compound & space group & case & functional & remark & result \\
\hline
tetragonal Sc$_5$Co$_4$In & P4/mmm, no. 123 & - & r2SCAN meta-GGA & - & magnetic moment 0.17 μ_B/atom \\
monoclinic NiRh$_2$Se$_4$ & C2/m, no. 12 & (20$\bar{1}$) face, Se termination above Rh, Se and Ni & r2SCAN meta-GGA & - & specific surface energy 0.45 J m⁻² \\
trigonal CsDySnBr$_6$ & P312, no. 149 & - & r²SCAN+rVV10 & - & atomic volume 40.9 Å3/atom \\
cubic CrPt$_7$ & Fm$\bar{3}$m, no. 225 & - & r2SCAN meta-GGA & - & shear modulus of elasticity 68.6 GPa; elastic modulus (E) 189 GPa; Poisson's coefficient ν 0.37; ρ$_{calc}$ 19.4 g/cm^3; bulk modulus 251 GPa; universal anisotropic index 0.17 \\
hexagonal Ti$_6$AgGa & P$\bar{6}$m2, no. 187 & - & DFT (PBEsol) & doubtful & phonon-limited in-plane resistivity ρ$_{ab}$ at 300 K 147.8 μΩ-cm; c-axis electron-phonon resistivity at 300 K 217.2 μΩ-cm; total EPC strength λ 0.756; average distance an electron travels between collisions at 300 K 0.994 nm \\
eta-W$_3$Co$_3$N & - & - & r2SCAN meta-GGA & - & calculated band-gap energy 0.00 eV \\
Tl3NdDy2Te6 & C2/m & - & r²SCAN+rVV10 & - & electron effective mass along the a axis 0.39 m_0; conduction-band effective mass along b 0.43 m_0; effective electron mass along c* 4.5 m_0 \\
Te in place of Si at the interface of C54-TiSi2(311) on Si(111) & - & 1.3×10¹⁴ per cm² & r2SCAN meta-GGA & an idealized interface; this method failed its lab check & Δφ$_{Bn}$, doped minus clean interface -0.14 eV \\
tetragonal Cd$_2$SnS$_4$ & I$\bar{4}$2m, no. 121 & - & HSE06+D3 & - & calculated smallest direct gap 2.70 eV; calculated band gap in the presence of spin-orbit coupling 2.67 eV; ρ$_{calc}$ 4.43 g/cm^3; E$_{hull}$ (compound itself excluded from the hull) 50 meV per atom \\
monoclinic Mn(SO$_4$)Cl & C2/c, no. 15 & - & r²SCAN+U & - & closest S–O contact distance 1.45 Å; closest Mn–O contact distance 1.90 Å; closest Mn–Cl contact distance 2.34 Å \\
tetragonal Ba$_2$AgS$_2$I$_2$ & I4/mmm, no. 139 & - & r²SCAN+rVV10 & - & electric field gradient (EFG) V$_{zz}$ at sulfur nuclei 16.2 ×10²¹ V/m²; quadrupole asymmetry parameter for sulfur 0.07; magnitude of the S quadrupole coupling constant 27.3 MHz; highest NQR transition frequency for S 13.6 MHz; electric field gradient (EFG) V$_{zz}$ at iodine nuclei -1.07 ×10²¹ V/m²; quadrupole asymmetry parameter for iodine 0.00 \\
USc2K2Se6 & C2/m & - & r²SCAN+rVV10 & - & closest Sc–Se contact distance 2.72 Å; closest U–Se contact distance 2.82 Å; closest K–Se contact distance 3.24 Å \\
tetragonal CoAuSn$_4$ & P4/mmm, no. 123 & - & r2SCAN meta-GGA & - & magnitude of the Co spin magnetic moment with spin-orbit coupling 0.65 μ_B; total spin moment (SOC included) 0.51 μB per formula unit \\
Zr2FeIr3 & R-3m & - & r2SCAN meta-GGA & - & shear modulus of elasticity 107 GPa; elastic modulus (E) 279 GPa; Poisson's coefficient ν 0.30; ρ$_{calc}$ 13.8 g/cm^3; bulk modulus 228 GPa; universal anisotropic index 0.31 \\
ScMnRh2 & Fm-3m & - & r2SCAN meta-GGA & - & absorption cross section per unit volume of a small sphere in water from 400 to 700 nm 15 μm²/μm³; absorption cross section per unit volume of a small sphere in water from 700 to 1350 nm 4.0 μm²/μm³ \\
ilmenite-type CdGeO$_3$ & - & temperature: 300 K & r2SCAN meta-GGA & - & lattice thermal conductivity along the a axis within a single 100 nm grain 5.8 W/(m K); intragrain lattice thermal conductivity along b for a grain size of 100 nm 5.8 W/(m K); κ$_L$ along c in a single 100 nm grain 4.4 W/(m K) \\